Computed values

We ran DFT-r2SCAN on La4AuGe3 (space group Pmm2) and found that its unit-cell volume is 220.2 Å³ and its number of atoms in the cell is 8. We ran PET-OMat-S (machine-learned potential) on GaNSiSr2 (space group P21/m) and found that its unit-cell volume is 234.7 Å³, its number of formula units Z is 2 and its volume per atom is 23.47 Å³.